First-principles data

Rb5GdO4 in Pmmn by r²SCAN+rVV10 → energy above hull 22 meV/atom, cohesive energy 3.81 eV/atom, density 4.34 g/cm³
Y2SiO4S in Pbcm, (011) surface, ending in O over S by DFT-r2SCAN → surface energy 1.15 J/m2